DFT results

Within r2SCAN, hafnium indium carbide (Hf4InC3) [P6_3/mmc] is found to have a principal EFG component V_zz at the In site of -24.4 ×10²¹ V/m², an In quadrupolar asymmetry parameter η_Q of 0.00, an In NQCC (absolute value) of 455 MHz and a highest NQR transition frequency for In of 75.8 MHz.